crystal, space group, functional, unit cell volume [Å³], number of atoms in the cell
TiV2NbSi4, Pmm2, PBEsol, 111.8, 8